{"compound": "Na4PbSi2S6", "space_group": "C2", "method": "r2SCAN shifted to the HSE06 gap + SOC", "refractive index n (λ → ∞)": 2.28, "ion-clamped dielectric constant": 5.20, "index of refraction at 589 nm": 2.43, "long-wavelength birefringence": 0.099, "birefringence (λ = 589 nm)": 0.122, "Abbe value": 10}
{"compound": "rhombohedral ordered KI₀.₅Cl₀.₅", "space_group": "R3̄m, rhombohedral", "method": "r2SCAN+rVV10 shifted to the HSE06 gap", "refractive index n (λ → ∞)": 1.66, "ion-clamped dielectric constant": 2.75, "index of refraction at 589 nm": 1.69, "long-wavelength birefringence": 0.007, "birefringence (λ = 589 nm)": 0.008, "Abbe value": 33}
{"compound": "monoclinic Na₃Sc₂PuS₆", "space_group": "C2/m, monoclinic", "method": "r2SCAN shifted to the HSE06 gap", "refractive index n (λ → ∞)": 2.27, "ion-clamped dielectric constant": 5.15, "index of refraction at 589 nm": 2.41, "long-wavelength birefringence": 0.208, "birefringence (λ = 589 nm)": 0.293, "direct optical absorption onset E_onset at 1 μm⁻¹ [eV]": 2.55}
{"compound": "tetragonal Ba₂SmUO₆", "space_group": "I4/m, tetragonal", "method": "r2SCAN+U shifted to the HSE06 gap", "refractive index n (λ → ∞)": 1.99, "ion-clamped dielectric constant": 3.94, "index of refraction at 589 nm": 2.02, "long-wavelength birefringence": 0.029, "birefringence (λ = 589 nm)": 0.031, "Abbe value": 37}
{"compound": "monoclinic BSeCl", "space_group": "C2/m, monoclinic", "method": "r2SCAN+rVV10 shifted to the HSE06 gap", "refractive index n (λ → ∞)": 2.07, "ion-clamped dielectric constant": 4.28, "index of refraction at 589 nm": 2.22, "long-wavelength birefringence": 0.603, "birefringence (λ = 589 nm)": 0.819, "Abbe value": 6.9}
{"compound": "tetragonal BaHI", "space_group": "P4/nmm, tetragonal", "method": "r2SCAN+rVV10 shifted to the HSE06 gap", "refractive index n (λ → ∞)": 2.05, "ion-clamped dielectric constant": 4.22, "index of refraction at 589 nm": 2.12, "long-wavelength birefringence": 0.001, "birefringence (λ = 589 nm)": 0.003, "Abbe value": 22}
{"compound": "K2Ti(OH)6", "space_group": "R-3", "method": "r2SCAN+rVV10 shifted to the HSE06 gap", "refractive index n (λ → ∞)": 1.64, "ion-clamped dielectric constant": 2.69, "index of refraction at 589 nm": 1.66, "long-wavelength birefringence": 0.036, "birefringence (λ = 589 nm)": 0.034, "Abbe value": 34}
{"compound": "monoclinic VPO₄·H₂O", "space_group": "C2/c, monoclinic", "method": "r2SCAN+U shifted to the HSE06 gap", "refractive index n (λ → ∞)": 1.74, "ion-clamped dielectric constant": 3.02, "index of refraction at 589 nm": 1.77, "long-wavelength birefringence": 0.189, "birefringence (λ = 589 nm)": 0.210, "Abbe value": 35}